First-principles data

At the r²SCAN level, the random-alloy phase of InN0.933P0.067 (P63mc) shows a mixing energy of 35.0 meV/atom, a regular-solution interaction parameter of 1.124 eV per shared site, a density ρ of 6.69 g/cm³ and an excess volume relative to Vegard's law of -0.2 %.